DFT results

* NaMn3Br8 [C2/m]: r2SCAN mean field temperature 99 K, magnon bandwidth 24 meV
* Ni4In [I4/m]: r2SCAN mean field temperature 238 K, Curie Weiss temperature 238 K, magnon bandwidth 538 meV
* BaMnAsF [P4/nmm]: r2SCAN mean field temperature 1070 K, Curie Weiss temperature -2100 K, magnon bandwidth 121 meV
* AgCrSnSe3 [Cmcm]: r2SCAN mean field temperature 163 K, magnon bandwidth 52 meV
* L11 NiCu: r2SCAN mean field temperature 201 K, Curie Weiss temperature 160 K, magnon bandwidth 419 meV
* Sc2FeAl8 [P4/mmm]: r2SCAN mean field temperature 707 K, Curie Weiss temperature -364 K, magnon bandwidth 365 meV
* CsAgInF6 [Imma]: r2SCAN mean field temperature 334 K, Curie Weiss temperature -372 K, magnon bandwidth 163 meV, fastest magnon speed 93 km/s
* Sc6Fe2Co [Immm]: r2SCAN mean field temperature 1070 K
* ZnV2O4 [Cm]: r2SCAN mean field temperature 300 K
* Y4SnSb2 [I-42d]: r2SCAN mean field temperature 455 K, Curie Weiss temperature 455 K, magnon bandwidth 712 meV
* Ca3MnBr8 [R-3m]: r²SCAN+U+rVV10 mean field temperature 1.5 K, Curie Weiss temperature -4.6 K, magnon bandwidth 0.31 meV